Computed values

At the r2SCAN shifted to the HSE06 gap level, monoclinic PrP$_5$ (No. 11) shows a refractive index at 589 nm (at 3° from c) of 3.46, a refractive index at 589 nm (nearly perpendicular to the bc plane) of 3.78 and a refractive index at 589 nm (along b) of 3.79. According to r2SCAN shifted to the HSE06 gap, orthorhombic AgNa$_2$KO$_2$ (No. 58) has a refractive index at 589 nm (along a) of 1.92, a refractive index at 589 nm (along b) of 1.95 and a refractive index at 589 nm (along c) of 1.86. According to r2SCAN shifted to the HSE06 gap, NaNb2O4(PO4) (P212121) has a refractive index at 589 nm (along a) of 2.05, a refractive index at 589 nm (along b) of 2.03 and a refractive index at 589 nm (along c) of 1.95. At the r2SCAN+U shifted to the HSE06 gap level, rhombohedral Ni$_2$O$_3$H$_3$Cl (No. 166) shows a refractive index at 589 nm (across c) of 1.77 and a refractive index at 589 nm (along c) of 1.79. At the r2SCAN shifted to the HSE06 gap level, orthorhombic Cs$_2$TeOF$_4$ (No. 63) shows a refractive index at 589 nm (along a) of 1.63, a refractive index at 589 nm (along b) of 1.61 and a refractive index at 589 nm (along c) of 1.62. According to r2SCAN+rVV10 shifted to the HSE06 gap, CuNd2CsSe4 (Cmcm) has a refractive index at 589 nm (along a) of 2.76, a refractive index at 589 nm (along b) of 2.62 and a refractive index at 589 nm (along c) of 2.86. According to r2SCAN shifted to the HSE06 gap, Rb4RhO5 (I4) has a refractive index at 589 nm (across c) of 2.72 and a refractive index at 589 nm (along c) of 2.03. According to r2SCAN shifted to the HSE06 gap, tetragonal Ag$_3$F$_4$ (No. 122) has a refractive index at 589 nm (across c) of 3.45 and a refractive index at 589 nm (along c) of 1.33. At the r2SCAN shifted to the HSE06 gap level, orthorhombic ZnCu$_2$SiSe$_2$S$_2$ (No. 42) shows a refractive index at 589 nm (along a) of 2.79, a refractive index at 589 nm (along b) of 2.90 and a refractive index at 589 nm (along c) of 2.91. At the r2SCAN+rVV10 shifted to the HSE06 gap level, monoclinic ordered Mg$_{0.5}$Cd$_{0.5}$Te$_{0.25}$Se$_{0.75}$ (No. 5) shows a refractive index at 589 nm (at 17° from a) of 2.50, a refractive index at 589 nm (along b) of 2.50 and a refractive index at 589 nm (at 43° from c) of 2.51. At the r2SCAN shifted to the HSE06 gap level, monoclinic PuTh$_2$Na$_3$N$_6$ (No. 12) shows a refractive index at 589 nm (nearly perpendicular to the ab plane) of 2.68, a refractive index at 589 nm (along b) of 3.53 and a refractive index at 589 nm (at 4° from a) of 3.57. At the r2SCAN+rVV10 shifted to the HSE06 gap level, orthorhombic PaPbLiS$_4$ (No. 74) shows a refractive index at 589 nm (along a) of 2.51, a refractive index at 589 nm (along b) of 2.74 and a refractive index at 589 nm (along c) of 2.76. According to r2SCAN+rVV10 shifted to the HSE06 gap, orthorhombic NpCsBr$_4$ (No. 63) has a refractive index at 589 nm (along a) of 1.77, a refractive index at 589 nm (along b) of 1.79 and a refractive index at 589 nm (along c) of 1.79. At the r2SCAN+rVV10 shifted to the HSE06 gap level, triclinic C$_{15}$H$_{15}$FN$_2$O$_2$ (No. 2) shows a refractive index at 589 nm (at 48° from a) of 1.59, a refractive index at 589 nm (at 40° from b) of 1.79 and a refractive index at 589 nm (at 43° from a) of 1.88. According to r2SCAN+rVV10 shifted to the HSE06 gap, rhombohedral AgAsSe$_2$ (No. 148) has a refractive index at 589 nm (across c) of 3.90 and a refractive index at 589 nm (along c) of 3.32. According to r2SCAN+rVV10 shifted to the HSE06 gap, BaLaAgTeSe2 (Cmcm) has a refractive index at 589 nm (along a) of 2.89, a refractive index at 589 nm (along b) of 2.78 and a refractive index at 589 nm (along c) of 2.82.